* C22H42 in P-1: r²SCAN+rVV10 nearest neighbours (C–H) 1.08 Å, nearest neighbours (C–C) 1.34 Å